Simulation summary

When CsCl-type DyZn is calculated with DFT-r2SCAN (remark: 4f moments left out), the max. atomic moment is 0.05 Bohr magnetons, the saturation magnetic polarisation Js is 0.03 T and the magnitude of the spin polarisation P at the Fermi energy is 7 %.

When Co2Mn3O8 [P4332] is calculated with r2SCAN+U, the max. atomic moment is 2.52 Bohr magnetons, the saturation magnetic polarisation Js is 0.26 T and the ferromagnetic stabilization energy relative to the lowest competing magnetic order is -52 meV per magnetic atom.

We ran r2SCAN+U+rVV10 on monoclinic Fe14O19(OH)4 [No. 5] and found that its max. atomic moment is 3.91 Bohr magnetons, its saturation magnetic polarisation Js is 0.00 T and its ferromagnetic stabilization energy relative to the lowest competing magnetic order is -253 meV per magnetic atom.

When SrMnPF [P4/nmm] is calculated with DFT-r2SCAN, the max. atomic moment is 3.74 Bohr magnetons, the saturation magnetic polarisation Js is 0.00 T and the ferromagnetic stabilization energy relative to the lowest competing magnetic order is -568 meV per magnetic atom.

When monoclinic Ba2LaWO6 (barium lanthanum tungsten oxide) [No. 14] is calculated with r2SCAN+U (remark: the magnetic order is undecided), the max. atomic moment is 0.43 Bohr magnetons and the ferromagnetic stabilization energy relative to the lowest competing magnetic order is 0.0 meV per magnetic atom.

When rhombohedral intermetallic Fe8Co [No. 148] is calculated with DFT-r2SCAN, the max. atomic moment is 2.82 Bohr magnetons, the saturation magnetic polarisation Js is 2.56 T, the magnitude of the spin polarisation P at the Fermi energy is 64 % and the ferromagnetic stabilization energy relative to the lowest competing magnetic order is 279 meV per magnetic atom.

We ran r2SCAN+rVV10 on cubic intermetallic CeSn3 [No. 221] and found that its max. atomic moment is 0.95 Bohr magnetons, its saturation magnetic polarisation Js is 0.00 T, its magnitude of the spin polarisation P at the Fermi energy is 0.00 % and its ferromagnetic stabilization energy relative to the lowest competing magnetic order is -36 meV per magnetic atom.

We ran r2SCAN+U on monoclinic LaCo2F7 (lanthanum cobalt fluoride) [No. 8] (remark: the magnetic order is undecided) and found that its max. atomic moment is 2.64 Bohr magnetons, its saturation magnetic polarisation Js is 0.57 T and its ferromagnetic stabilization energy relative to the lowest competing magnetic order is 0.0 meV per magnetic atom.